We ran HSE on silver selenite (space group P2₁/c) and found that its magnetic moment is 0.0 μB per atom.

When VTiMnSe₄ (space group Cm) (at a temperature of 300 K) is calculated with r²SCAN, the median free path (heat carriers) is 20 nm, the median speed (heat carriers) is 2.4 km/s and the median lifetime (heat carriers) is 7.8 ps.

We ran r2SCAN with spin–orbit coupling on p-type transport in strontium hydride bromide (space group P4/nmm) and found that its Seebeck coefficient at 300 K (doping 1e+18 per cm³) is 503 μV/K, its Seebeck coefficient at 300 K (doping 1e+19 per cm³) is 308 μV/K, its Seebeck coefficient at 300 K (doping 1e+20 per cm³) is 136 μV/K and its Seebeck coefficient at 300 K (doping 1e+21 per cm³) is 92 μV/K.

When BaPd2Zn (space group R-3m) is calculated with r²SCAN, the plasma frequency is 4.74 eV, the rms Fermi velocity is 7.38 ×10⁵ m/s, the resistivity times mean free path is 17.1 ×10⁻¹⁶ Ω m², the lowest plasma frequency is 3.24 eV, the highest plasma frequency is 5.34 eV and the resistivity times mean free path along best axis is 14.0 ×10⁻¹⁶ Ω m².